Simulation summary

ferberite (FeWO4) [P2/c] by DFT-HSE06 => net moment per formula unit 0.00 μB
Co4NiPt4Cu [Cm] by DFT-r2SCAN (remark: another spin order may be lower) => total magnetic moment per formula unit 10.00 μB
PbMn3(CO3)4 [R32] by r2SCAN+U => total spin moment 0.00 μB per formula unit
B2 GdAl by DFT-r2SCAN => net magnetic moment 0.00 μB per formula unit
Hf8Co4Cu3Rh [I4/mmm] by DFT-r2SCAN (remark: another spin order may be lower) => net moment 3.63 μB/formula unit
Co4GaGe5 [P-3m1] by DFT-r2SCAN => total magnetic moment 0.00 μB per formula unit
Ba3Fe3Ge2NbO14 [P321] by r2SCAN+U (remark: the magnetic order is undecided) => net magnetic moment 5.00 μB/formula unit
Ni3VO5 [P2_1/m] by r2SCAN+U => net magnetic moment 0.00 μB per formula unit
Ni3Fe [R-3m] by DFT-r2SCAN => magnetic moment per formula unit 4.87 μB
Ba2NiOsO6 [P-3m1] by r2SCAN+U => total magnetization per formula unit 0.09 μ_B
Mg2V3O6 [C2/m] by r2SCAN+rVV10 => net magnetic moment 0.00 μB/formula unit
Tl2Cd23Be5S30 [P1] by r2SCANh => total spin moment per formula unit 0.00 μB
Fe3Tl3Ge2O7 [P-1] by DFT-r2SCAN => net moment per formula unit 0.00 μB
BaCd(CO3)2 [R-3] by DFT-r2SCAN => net magnetic moment 0.00 μB/formula unit
Ga3VO6 [R3] by r2SCAN+U => net moment 0.00 μB/formula unit
K2MgAu9 [Pmna] by DFT-r2SCAN => total magnetic moment 0.00 μB per formula unit
K2TeBr2Cl4 [I4/m] by r2SCAN+rVV10 => net moment per formula unit 0.00 μB
Y2FeSbO7 [Imma] by DFT-r2SCAN => total moment μ_tot 0.00 μB per formula unit
orthorhombic antiperovskite Ca3SiO [Pnma] by DFT-HSE06 => net magnetic moment 0.00 μB/formula unit
Ca3GaO [Pm-3m] by DFT-r2SCAN => total spin moment per formula unit 0.00 μB
MnCoGa [P3m1] by DFT-r2SCAN (remark: the magnetic order is undecided) => total magnetic moment 1.06 μB per formula unit
Cu2Al3 [P-3m1] by DFT-r2SCAN => magnetic moment 0.00 μB per formula unit
IrO2 [P42/mnm] by DFT-HSE06 => total spin moment 0.97 μB/formula unit
SrCu2O4 [P4/mnc] by DFT-HSE06 => magnetic moment 0.00 μB per formula unit